Simulation summary

At the r2SCAN with HSE06 band edges level, a Zn interstitial in columbite-type zinc metavanadate shows an E(2+/+) - E<sub>VBM</sub> of 2.81 eV and an E<sub>CBM</sub> - E(2+/+) of 0.69 eV.